Simulation summary

Crystal  Space group  Case  Functional  Surface energy [J/m2]
Co$_{3}$Mn$_{4}$  R$\bar{3}$, rhombohedral  (10$\bar{1}$0) surface  DFT-r2SCAN  2.40
Rb3Au3Zn4  P-3m1  (10-13) surface  DFT-r2SCAN  0.46
InPt$_{2}$Pr$_{2}$  P4/mbm, tetragonal  (211) surface  DFT-r2SCAN  1.02
Bi$_{2}$NiY$_{5}$  Pnma, orthorhombic  (001) surface, spin-restricted  DFT-PBEsol  0.88
Y$_{6}$CN$_{2}$  C2/m, monoclinic  (10$\bar{1}$) surface  DFT-r2SCAN  1.10
Ba$_{3}$GeO$_{5}$  P4/ncc, tetragonal  (100) surface, outermost layer Ba, subsurface O  DFT-r2SCAN  0.74
PtPd$_{3}$Ca$_{6}$O$_{12}$  P$\bar{1}$, triclinic  (01$\bar{1}$) surface  DFT-r2SCAN  0.89
La$_{6}$NSe$_{3}$S$_{2}$  C2/m, monoclinic  (010) surface, thickness t = 6.1 Å  DFT-PBEsol  0.97